Simulation summary

[r2SCAN and r2SCAN+rVV10] HgAsP in R3m: highest longitudinal-optic (LO) polar mode frequency = 427 cm^-1
[r2SCAN and r2SCAN+rVV10] Sr₃SnS₄ in Pmm2, #25: highest longitudinal-optic (LO) polar mode frequency = 286 cm^-1
[r²SCAN] Na₃SbS₃ in P2₁3, #198: highest longitudinal-optic (LO) polar mode frequency = 355 cm^-1
[r²SCAN] Ag₃BiS₃ in R3c, #161: highest longitudinal-optic (LO) polar mode frequency = 307 cm^-1
[r2SCAN+rVV10 and HSE06] MnP₂S₆ in C2, #5: highest longitudinal-optic (LO) polar mode frequency = 593 cm^-1
[r2SCAN and r2SCAN+rVV10] CaBi₂Te₄ in R3̄m, #166: highest longitudinal-optic (LO) polar mode frequency = 221 cm^-1
[r²SCAN] La₃SiN₄F in Pnma, #62: highest longitudinal-optic (LO) polar mode frequency = 899 cm^-1
[r2SCAN and r2SCAN+rVV10] SrAg₂(CO₃)₂ in P3̄, #147: highest longitudinal-optic (LO) polar mode frequency = 1502 cm^-1
[r2SCAN and HSE06] AgSnTeO6 in C2/c: highest longitudinal-optic (LO) polar mode frequency = 709 cm^-1
[r²SCAN] CaTaF₇ in P2₁/m, #11: highest longitudinal-optic (LO) polar mode frequency = 669 cm^-1
[r²SCAN] BiCuMo₂O₈ in P1, #1: highest longitudinal-optic (LO) polar mode frequency = 870 cm^-1
[r²SCAN] Ba₂SrSi₆O₁₂N₂ in P3̄, #147: highest longitudinal-optic (LO) polar mode frequency = 1138 cm^-1
[r2SCAN and r2SCAN+rVV10] SnN₂Se₂ in C2/m, #12: highest longitudinal-optic (LO) polar mode frequency = 263 cm^-1
[r2SCAN+U and HSE06] Ag₂MnF₆ in P4₂/mnm, #136 (remark: has imaginary modes): highest longitudinal-optic (LO) polar mode frequency = 638 cm^-1
[r²SCAN] Sr₃ScIrO₆ in R3̄c, #167: highest longitudinal-optic (LO) polar mode frequency = 638 cm^-1
[r2SCAN+U and HSE06] CrTiSbO6 in P42nm: highest longitudinal-optic (LO) polar mode frequency = 812 cm^-1